Simulation summary

According to r2SCAN, Hf3Pt12Al [P4/mmm] has a reflection dip wavelength λ_dip of 510 nm and a minimum reflectance of the dip of 54 %.